At the r2SCAN with HSE06 band edges level, C on N's site in Al3O3N (space group R-3m) shows a ZPL energy for electron capture by the 0 charge state of 2.97 eV, a Franck–Condon shift for electron capture at charge 0 of 1.19 eV, a mean phonon energy ħω for electron capture at q = 0 of 81 meV, a lower-bound Huang-Rhys factor for capture of an electron by the defect with charge 0 of 14.7, a classical barrier for nonradiative electron capture in the 0 charge state of 0.66 eV and a vertical emission energy for radiative electron capture by the 0 state of 1.78 eV.
At the AM05 level, neutral interstitial N in Ta₄Al₂CN (space group P3̄m1) (calculated in a cell of 32 atoms) shows an electronic DOS in a window of about ±0.4 eV centered on the Fermi energy of 0.298 states/eV per atom.
At the r2SCAN meta-GGA level, intermetallic MnFe₁₄Zn (space group Cmmm) shows an unscreened plasma frequency of 5.05 eV, an RMS Fermi velocity of 4.09 ×10⁵ m/s, a product of electrical resistivity ρ and carrier mean free path λ of 11.2 ×10⁻¹⁶ Ω m², an ωp,min of 4.91 eV, a max. plasma freq. of 5.24 eV and a product of bulk resistivity and mean free path (ρ0λ) along the optimal axis of 9.07 ×10⁻¹⁶ Ω m².
According to r2SCAN+rVV10 shifted to the HSE06 gap, the thallium mercury plutonium bromide TlHg₂PuBr₈ (space group P1̄) has a calculated offset of the absorption onset above the band gap of 0.90 eV, an optical absorption edge at 10 μm⁻¹ (direct transitions only) of 4.93 eV, a direct absorption coefficient at 589 nm of 0.00 per μm and a η_max of an ideal 0.5 μm thick solar cell (direct transitions only) of 2.0 %.
According to r2SCAN meta-GGA, the platinum vanadium selenide Pt₃V₂Se₈ (space group Pbam) has an energy above the hull (EAH) of 56 meV/atom, an E_coh of 4.19 eV atom⁻¹, a ρ_calc of 7.66 g cm⁻³ and a DFT+SOC formation energy of -0.598 eV atom⁻¹.
At the PET-OMat-S (machine-learned potential) level, Cs₆GaBAs₄ (space group C2) (remark: doubtful: it relaxed to a cell whose proportions differ from the given one's by over 8%) shows a Hill shear modulus of 4.26 GPa, a VRH Young's modulus of 11.21 GPa, a highest Gamma-point phonon wavenumber of the calculated cell of 930.0 cm^-1, an enthalpy of mixing ΔH_mix from the C2/c end members Cs₃BAs₂ and Cs₃GaAs₂ of 8.332 meV/atom, a νH of 0.317 and a longitudinal sound velocity vl (polycrystalline) of 2.079 km/s.
According to r2SCAN+rVV10, ZnAl₂GeAs₄ (space group I4̄) has a magnetization M of 0.0 μ_B/atom.
According to r2SCAN+rVV10, wurtzite LiCl has an average electron effective mass of 0.53 m0.
According to r2SCAN meta-GGA, intermetallic Y₄Mg₅In (space group C2/m) has an elastic constant C46 of -11.6 GPa.
At the r2SCAN meta-GGA level, LaFeGeH (space group P4/nmm) shows a magnetization M of 0.0 μ_B/atom.
According to DFT-LDA, SiC (space group P3m1) has a calculated minimum direct energy gap of 2.887 eV. As measured, SiC (cubic, F-43m) has a smallest direct gap of 6.0 eV (300 K).
At the HSE06 hybrid DFT level, a (10-10) film of Y3PTe2 (about 11 Å thick (on the ordered crystal's own axes), with Se for the outermost Te) shows a work function φ of 3.3 eV.
According to r2SCAN+rVV10, NbNi2TeSe2 (space group P21/m) has a Fermi-level density of states g(EF) in the presence of SOC of 0.58 per eV per atom.
At the r2SCAN + SOC level, the strontium zinc antimonide SrZn₂Sb₂ (space group P3̄m1) (remark: The undoped crystal's own electrons and holes change the coefficient by 10 μV/K or more up to 10²⁰ per cm³ at 300 K, up to 10²⁰ at 600 K and up to 10²⁰ at 900 K, and the second set's often at heavier doping and lower temperature too. Those values, of which some even have their sign reversed, hang on the overlap, and on giving electrons and holes the same relaxation time. r2SCAN can close a real gap. HSE06 gives these bands a gap of 0.13 eV) shows an intrinsic a-axis conductivity per unit relaxation time (σa/τ) at T = 300 K of 9.4 ×10¹⁸ per Ω m s, an intrinsic a-axis conductivity per unit relaxation time (σa/τ) at T = 600 K of 13 ×10¹⁸ per Ω m s, an intrinsic a-axis conductivity per unit relaxation time (σa/τ) at T = 900 K of 17 ×10¹⁸ per Ω m s, an intrinsic c-axis conductivity normalised by the relaxation time τ at 300 K of 2.1 ×10¹⁸ per Ω m s, an intrinsic c-axis conductivity normalised by the relaxation time τ at 600 K of 2.9 ×10¹⁸ per Ω m s and an intrinsic c-axis conductivity normalised by the relaxation time τ at 900 K of 4.0 ×10¹⁸ per Ω m s.
According to TPSS, HfO3 (space group Cmcm) has an average electron effective mass of 0.98 m0.
According to r2SCAN+rVV10, the silver mercury gallium selenide AgHg₂GaSe₄ (space group I4̄2m) has a ΔHf of -0.4 eV atom⁻¹.